First-principles data

HSE06 run on hexagonal LaCl3 (space group P63/m) finished: conventional cell volume = 216.3 Å³, number of formula units Z = 2
r2SCAN run on AgAuIn2Te8 (space group P-1) finished: conventional cell volume (12 atoms) = 365.5 Å³
vdW-DF3-opt2 run on cubic CrV (space group Pm-3m) finished: cell volume V (Z = 1) = 24.15 Å³, volume per atom = 12.08 Å³
PET-OMAD-S (machine-learned potential) run on L12 Cu3Au finished: conventional cell volume = 51.11 Å³, number of atoms in the cell = 4
HSE06+D3(BJ) run on β-vanadium(V) oxide finished: volume of the unit cell = 155.8 Å³, number of formula units Z = 2
PBEsol run on trigonal GaInNi4Zr2 (space group P-3m1) finished: volume of the conventional unit cell = 119.2 Å³, number of atoms in the cell = 8
HSE06 run on beta-calcium nitride finished: conventional cell volume (hexagonal axes, 30 atoms) = 542.7 Å³
r2SCAN run on tetragonal In4MgNa3 (space group P4/mmm) finished: volume of the conventional unit cell (8 atoms) = 202.3 Å³